DFT results

We ran r2SCAN+D4 on 1T-HfSe2 and found that its interlayer slip barrier per unit area is 1.80 meV/Å² and its interlayer slip barrier (harder-to-shear interface if there are two) is 1.80 meV/Å². When TaFeSe3 in P21/m is calculated with r2SCAN+rVV10, the interlayer slip barrier per unit area is 3.25 meV/Å².